Calculated properties

Within r2SCAN meta-GGA, CrPt9Zn2 (P4/mmm) is found to have a net magnetisation per formula unit of 0.00 Bohr magnetons.